Computed values

Task: estimate the r2SCAN result for Y3Mg3Ir2Ag in P-62m.
Answer: ρλ product along the least favorable axis 30.3 ×10⁻¹⁶ Ω m²

Task: estimate the r2SCAN result for monoclinic Ag₃Cu₄ in C2/m, monoclinic.
Answer: ρλ product along the least favorable axis 9.26 ×10⁻¹⁶ Ω m²

Task: estimate the r2SCAN result for MnAmOTe2 in C2/m.
Answer: ρλ product along the least favorable axis 42.7 ×10⁻¹⁶ Ω m² and transport spin polarization Pt 48 %

Q: What does r2SCAN give for SrCaMg4Pt2 in Amm2?
A: The ρλ product along the least favorable axis is 26.1 ×10⁻¹⁶ Ω m².

Task: estimate the r2SCAN result for orthorhombic Cd₃Er in Cmcm, orthorhombic.
Answer: ρλ product along the least favorable axis 21.7 ×10⁻¹⁶ Ω m²

Task: estimate the r2SCAN result for tetragonal GaNb₅B₂ in I4/mcm, tetragonal.
Answer: ρλ product along the least favorable axis 26.6 ×10⁻¹⁶ Ω m²

Task: estimate the r2SCAN result for La2AgIn3 in Cm.
Answer: ρλ product along the least favorable axis 32.5 ×10⁻¹⁶ Ω m² and transport spin polarization Pt 14 %

Task: estimate the r2SCAN result for monoclinic PdRuY₄ in C2/c, monoclinic.
Answer: ρλ product along the least favorable axis 34.4 ×10⁻¹⁶ Ω m² and transport spin polarization Pt -1 %

Task: estimate the r2SCAN result for rhombohedral AgNi₈Y₃ in R3m, rhombohedral.
Answer: ρλ product along the least favorable axis 20.0 ×10⁻¹⁶ Ω m² and transport spin polarization Pt -9 %

Q: What does r2SCAN give for tetragonal Ga₂Ru₂Y in I4/mmm, tetragonal?
A: The ρλ product along the least favorable axis is 67.0 ×10⁻¹⁶ Ω m² and the transport spin polarization Pt is 9 %.

Q: What does r2SCAN give for orthorhombic Rh₆Mo₅W in Cmmm, orthorhombic?
A: The ρλ product along the least favorable axis is 8.38 ×10⁻¹⁶ Ω m².

Q: What does r2SCAN give for hexagonal InAu₃ in P6₃/mmc, hexagonal?
A: The ρλ product along the least favorable axis is 9.58 ×10⁻¹⁶ Ω m².

Task: estimate the r2SCAN+rVV10 result for rhombohedral Ag₈BaSe₆ in R3̄, rhombohedral.
Answer: ρλ product along the least favorable axis 116 ×10⁻¹⁶ Ω m²

Q: What does r2SCAN give for Sr3RhC4 in C2/m?
A: The ρλ product along the least favorable axis is 47.4 ×10⁻¹⁶ Ω m².

Task: estimate the r2SCAN+rVV10 result for orthorhombic BiSnMgLa in Pmmm, orthorhombic.
Answer: ρλ product along the least favorable axis 14.4 ×10⁻¹⁶ Ω m²

Q: What does r2SCAN give for orthorhombic ZnHf₂B₂ in Cmmm, orthorhombic?
A: The ρλ product along the least favorable axis is 23.9 ×10⁻¹⁶ Ω m².

Task: estimate the r2SCAN+U result for trigonal MnSrAsO₆ in P312, trigonal.
Answer: ρλ product along the least favorable axis 263 ×10⁻¹⁶ Ω m² and transport spin polarization Pt 100 %

Task: estimate the r2SCAN+rVV10 result for rhombohedral Zr₄AgSe₈ in R3̄m, rhombohedral.
Answer: ρλ product along the least favorable axis 186 ×10⁻¹⁶ Ω m²

Q: What does r2SCAN give for rhombohedral AlMgLa₂O₆ in R3̄, rhombohedral?
A: The ρλ product along the least favorable axis is 51.0 ×10⁻¹⁶ Ω m² and the transport spin polarization Pt is -100 %.

Q: What does r2SCAN give for Nb2Cr in I4/mmm?
A: The ρλ product along the least favorable axis is 10.6 ×10⁻¹⁶ Ω m² and the transport spin polarization Pt is -5 %.

Q: What does r2SCAN give for tetragonal W₂Y₃N₆ in I4/mmm, tetragonal?
A: The ρλ product along the least favorable axis is 91.8 ×10⁻¹⁶ Ω m².

Q: What does r2SCAN+rVV10 give for monoclinic Bi₂In in P2₁/m, monoclinic?
A: The ρλ product along the least favorable axis is 38.9 ×10⁻¹⁶ Ω m².

Q: What does r2SCAN give for tetragonal Fe₂EuSi₂ in I4/mmm, tetragonal?
A: The ρλ product along the least favorable axis is 28.0 ×10⁻¹⁶ Ω m².

Task: estimate the r2SCAN result for Ca3Pd2Zn4 in C2/m.
Answer: ρλ product along the least favorable axis 17.4 ×10⁻¹⁶ Ω m²

Task: estimate the r2SCAN result for CaPt6B4 in P-3m1.
Answer: ρλ product along the least favorable axis 18.9 ×10⁻¹⁶ Ω m²

Task: estimate the r2SCAN result for tetragonal CoTiSc in P4/nmm, tetragonal.
Answer: ρλ product along the least favorable axis 11.8 ×10⁻¹⁶ Ω m²

Q: What does r2SCAN give for tetragonal Ir₆WSc in P4/mmm, tetragonal?
A: The ρλ product along the least favorable axis is 12.6 ×10⁻¹⁶ Ω m².

Q: What does r2SCAN give for tetragonal CoZrSc₄ in P4/mmm, tetragonal?
A: The ρλ product along the least favorable axis is 22.3 ×10⁻¹⁶ Ω m² and the transport spin polarization Pt is 22 %.

Q: What does r2SCAN give for Mg2Al in P-62m?
A: The ρλ product along the least favorable axis is 12.8 ×10⁻¹⁶ Ω m².

Q: What does r2SCAN give for Ba6AuZn5 in Cmmm?
A: The ρλ product along the least favorable axis is 19.8 ×10⁻¹⁶ Ω m².

Task: estimate the r2SCAN result for monoclinic Pd₅NiMn₄ in C2/m, monoclinic.
Answer: ρλ product along the least favorable axis 33.5 ×10⁻¹⁶ Ω m²

Task: estimate the r2SCAN result for monoclinic MoVAs₄ in Cm, monoclinic.
Answer: ρλ product along the least favorable axis 53.7 ×10⁻¹⁶ Ω m² and transport spin polarization Pt 6 %